First-principles data

Formula & Symmetry & Functional & Volume dependence of the magnetic moment, ∂ln m/∂ln V & Bulk modulus [GPa] \\
\hline
Y$_{4}$CP & #15 & r2SCAN+rVV10 & -0.46 & 59.5 \\